First-principles data

Crystal	Space group	Case	Method	Remark	Result
Ni₂VGa	I4/mmm	-	r²SCAN	-	formation enthalpy -0.31 eV atom⁻¹
CsCl-type ruthenium monoaluminide	-	uniaxial [111] strain of -4.5%	PBEsol+DMFT	-	largest persistent d-electron local moment in the paramagnet 0.133 μ_B; largest instantaneous d-shell moment m_inst 1.396 μ_B; quasiparticle mass renormalisation 1.204
NaAg2EuF8	I422	-	r²SCAN	-	energy above the convex hull 0.0 meV per atom; cohesive energy 3.84 eV atom⁻¹; ρ 5.44 g cm⁻³
amorphous Ta2O5	-	electrons trapped by the film itself, mean over sites	r²SCAN	the same calculation in HSE06 failed its lab check; a learned potential made the glass	(0/-1) defect level above the top of the valence band 3.73 eV; (-1/-2) defect level above the top of the valence band 3.86 eV; (0/-2) defect level above the top of the valence band 3.80 eV
Hf₄C₂SiSn	P6̄m2	-	MS2	doubtful: it includes the strain energy of another functional's geometry	formation enthalpy -0.80 eV atom⁻¹
Cs₄Fe₂S₅	P1̄	-	r²SCAN+rVV10	-	total magnetic moment per atom 0.00 Bohr magnetons per atom
Heusler LuNi₂Sn	Fm3̄m	(100) surface, 2 Ni termination above LuSn	r²SCAN	-	work function φ 4.40 eV
TlSr2Al2F11	I4/mmm	-	r²SCAN + spin-orbit coupling	-	SOC-induced valence-band spin splitting 0.00 meV; valence-band linear Rashba/Dresselhaus spin-splitting coefficient 0.00 eV Å; spin-orbit-induced spin splitting in the conduction band 0.00 meV; conduction-band spin-splitting coefficient α 0.00 eV Å